DFT results

Calculations on Zr2CoCuGe2 (Pmc2_1) with r2SCAN+rVV10 yield a largest atomic moment of 1.24 μB, a magnetisation of 0.00 T, a size of the spin polarisation at Fermi level of 0.00 % and a lead of parallel spins over the best other order of -48 meV per magnetic atom.

Calculations on VWC2 (P6_3/mmc) with r²SCAN yield a largest atomic moment of 0.72 μB, a magnetisation of 0.00 T, a size of the spin polarisation at Fermi level of 0.00 % and a lead of parallel spins over the best other order of -5 meV per magnetic atom.

In experiments on YMnO3 (Pnma), the ordered moment is 3.1 μB (orthorhombic, for Mn, helical magnetic structure, neutron diffraction). In experiments on YMnO3 (hexagonal, P63cm), the saturation moment per atom is 0.04 μB (in a saturating field, average per Mn over oxygen-deficient strained film on Al2O3 with coexisting ferromagnetic and antiferromagnetic regions, SQUID magnetometry). With r²SCAN, we obtain for orthorhombic YMO a largest atomic moment of 3.23 μB, a magnetisation of 0.00 T and a lead of parallel spins over the best other order of -6 meV per magnetic atom.

With r2SCAN+U, we obtain for NiOs2O6 (P42/mnm) (remark: the magnetic order is undecided) a largest atomic moment of 1.67 μB, a magnetisation of 0.00 T and a lead of parallel spins over the best other order of -43.2 meV per magnetic atom.

Calculations on SrCa4Si2 (Cm) with r²SCAN (remark: the magnetic order is undecided) yield a largest atomic moment of 0.06 μB, a magnetisation of 0.01 T and a size of the spin polarisation at Fermi level of 14 %.

With r²SCAN, we obtain for CoNiPd6Si4 (P-62m) a largest atomic moment of 1.25 μB, a magnetisation of 0.00 T, a size of the spin polarisation at Fermi level of 0.00 % and a lead of parallel spins over the best other order of -35 meV per magnetic atom.

With r²SCAN, we obtain for LiBa3RuNb4O15 (Cm) a largest atomic moment of 0.58 μB, a magnetisation of 0.00 T and a lead of parallel spins over the best other order of -68 meV per magnetic atom.

Calculations on Ag2CuF6 (P21/c) with PBE0 yield a largest atomic moment of 0.80 μB, a magnetisation of 0.00 T and a lead of parallel spins over the best other order of -41 meV per magnetic atom.